First-principles data

compound  space group  theory  ρλ along the worst axis [×10⁻¹⁶ Ω m²]
CInTiV  P3̄m1  r2SCAN meta-GGA  73.1
GdRhIn  P-62m  r2SCAN meta-GGA  34.6
C₃N₃Sb₂Ti₈  P3̄m1  r2SCAN meta-GGA  25.2
Ca2CuZn  Amm2  r2SCAN meta-GGA  22.8